Computed values

DFT (r2SCAN) gives N2SbU2 (P-3m1) (remark: doubtful) a bulk elastic modulus of 103 GPa.
DFT (r2SCAN) gives NbV4W3 (Pmmm) an average QTAIM charge of Nb of 0.13 e, an average QTAIM charge of V of 0.62 e and an average QTAIM charge of W of -0.86 e.
PBEsol+DMFT gives ordered Hf0.25Ti0.75Zn2 (P3m1) a maximum long-time d-shell magnetic moment in the paramagnetic phase of 0.940 μB and an instantaneous d-shell moment (maximum over sites) of 1.908 μB.
DFT (r2SCAN) predicts that Ga7S10 (R32) has a static dielectric constant of 8.5.
DFT (r2SCAN) gives As2O8Pd3 (P-1) an rms displacement u_rms of O along [100] at T = 298 K of 0.114 Å, a r.m.s. amplitude of vibration of oxygen parallel to the b axis at 298 K of 0.124 Å and a root mean square atomic displacement (O, ∥ c, 298 K) of 0.117 Å.
DFT (r2SCAN) gives Li2S2 (P42/mnm) an energy above hull (E_hull) of 50 meV per atom, an E_coh per atom of 3.35 eV atom⁻¹ and a density of 1.67 g cm⁻³.
DFT (r2SCAN) predicts that ZnGa6Sn2 (C2/m) has a Zn 3d orbital occupancy per atom of 9.9, a centroid of the occupied Zn 3d PDOS (EF = 0) of -8.02 eV, a Ga 4s orbital occupancy per atom of 1.3, a centroid of the occupied Ga 4s PDOS (EF = 0) of -5.72 eV, a Ga 4p orbital occupancy per atom of 1.9 and a centroid of the occupied Ga 4p PDOS (EF = 0) of -3.88 eV.
G₀W₀@r2SCAN predicts that Hf2BN (Cmcm) has an inelastic lifetime τ of 2 eV electrons in the G0W0 approximation of 6.8 fs, an electron λ_inel (2 eV, G₀W₀) of 4.4 nm, an electron λ_inel (5 eV, G₀W₀) of 0.9 nm, a G0W0 hole lifetime at 2 eV of 9.5 fs and an inelastic mean free path (IMFP) of 2 eV holes from G₀W₀ of 3.31 nm.
r2SCAN+rVV10 and r2SCAN predicts that K2Te (Fm-3m) has a Fröhlich α (electrons) of 1.89, a stabilisation energy of the electron polaron of 35 meV, a m*_pol (electron) of 0.44 m₀ and a mean LO phonon frequency ωLO of 18 meV.
DFT (r2SCAN) gives La2Ag2O2TeSe (P4mm) (at 300 K) a cubic anharmonic force as a percentage of the harmonic force at classical thermal displacements of 18, a 4ph percentage of the scattering rate of heat-carrying modes of 14 and a 100 × κC/(κP + κC) of 12.
DFT (r2SCAN) predicts that AgAl3Au4Sr2 (P-4m2) has an imaginary dielectric function ε2 (interband only) at 0.5 eV of 90, an imaginary dielectric function ε2 (interband only) at 0.75 eV of 51, an imaginary dielectric function ε2 (interband only) at 1 eV of 34, an imaginary dielectric function ε2 (interband only) at 1.25 eV of 26, an imaginary dielectric function ε2 (interband only) at 1.5 eV of 28 and an imaginary dielectric function ε2 (interband only) at 2 eV of 11.
r2SCAN+rVV10 predicts that Ba2ScPd3Sb4 (P-4m2) has a Ba 5p orbital occupancy per atom of 6.0, a centroid of the occupied Ba 5p PDOS (EF = 0) of -13.55 eV, a Sc 3d orbital occupancy per atom of 1.8, a centroid of the occupied Sc 3d PDOS (EF = 0) of -1.69 eV, a Pd 4d orbital occupancy per atom of 9.4 and a centroid of the occupied Pd 4d PDOS (EF = 0) of -3.00 eV.